Simulation summary

When ZnSiO₃ ilmenite is calculated with LAK, the unit-cell volume (hexagonal axes) is 274.8 Å³ and the number of formula units Z is 6. When AgTi₄(PO₄)₆ (P1̄, #2) is calculated with DFT-r2SCAN, the unit cell volume (35 atoms) is 449.4 Å³ and the volume per atom is 12.84 Å³.